- CaV2(PO4)2 (C2/c): r2SCAN+U energy above hull (E_hull) 36 meV per atom, ρ 3.45 g/cm^3
- Ba5SnBi2 (Pnma): r2SCAN+rVV10 energy above hull (E_hull) 9 meV per atom, cohesive energy of the solid 3.49 eV atom⁻¹, ρ 5.79 g/cm^3, DFT+SOC formation energy -1.024 eV atom⁻¹
- SrPmAl3O7 (Cmm2): r²SCAN (remark: 4f levels left out) energy above hull (E_hull) 7 meV per atom, ρ 4.45 g/cm^3
- C20H12Cd3N2O12 (P-1): r2SCAN+rVV10 energy above hull (E_hull) 169 meV per atom, cohesive energy of the solid 5.26 eV atom⁻¹, ρ 2.84 g/cm^3
- Ag2HgSiSe4 (I-42m): r2SCAN+rVV10 energy above hull (E_hull) 29 meV per atom, cohesive energy of the solid 3.13 eV atom⁻¹, ρ 6.21 g/cm^3, DFT+SOC formation energy -0.288 eV atom⁻¹
- Pb2CeCrO6 (P21/c): r2SCAN+U energy above hull (E_hull) 163 meV per atom, ρ 8.35 g/cm^3
- C18H14Te (C2/c): r2SCAN+rVV10 energy above hull (E_hull) 285 meV per atom, cohesive energy of the solid 5.12 eV atom⁻¹, ρ 1.75 g/cm^3, DFT+SOC formation energy 0.149 eV atom⁻¹
- Rb2TlAlCl6 (P21/c): r2SCAN+rVV10 energy above hull (E_hull) 33 meV per atom, cohesive energy of the solid 3.49 eV atom⁻¹, ρ 3.52 g/cm^3, DFT+SOC formation energy -1.911 eV atom⁻¹
- Ba2NpI8 (C2/m): r2SCAN+U energy above hull (E_hull) 89 meV per atom, ρ 4.47 g/cm^3
- K3Cd2PdF9 (P-3m1): r²SCAN energy above hull (E_hull) 36 meV per atom, cohesive energy of the solid 3.59 eV atom⁻¹, ρ 4.16 g/cm^3
- KCu(HSeO3)2Cl (P2/c): r2SCAN+U energy above hull (E_hull) 0.0 meV per atom, ρ 3.45 g/cm^3
- Pb2HgSnBr8 (P2/m): r2SCAN+rVV10 energy above hull (E_hull) 60 meV per atom, cohesive energy of the solid 2.67 eV atom⁻¹, ρ 5.58 g/cm^3, DFT+SOC formation energy -0.758 eV atom⁻¹
- FrGdS4 (P4/nbm): r2SCAN+rVV10 energy above hull (E_hull) 8 meV per atom, ρ 5.38 g/cm^3, DFT+SOC formation energy -1.427 eV atom⁻¹
- KSbSe2 (P-1): r2SCAN+rVV10 energy above hull (E_hull) 0.0 meV per atom, cohesive energy of the solid 3.09 eV atom⁻¹, ρ 4.38 g/cm^3, DFT+SOC formation energy -0.810 eV atom⁻¹
- Rb4NpI7 (C2/m): r2SCAN+U energy above hull (E_hull) 61 meV per atom, ρ 3.59 g/cm^3
- KCuSbBr6 (C2): r2SCAN+rVV10 energy above hull (E_hull) 60 meV per atom, cohesive energy of the solid 2.69 eV atom⁻¹, ρ 3.97 g/cm^3, DFT+SOC formation energy -0.829 eV atom⁻¹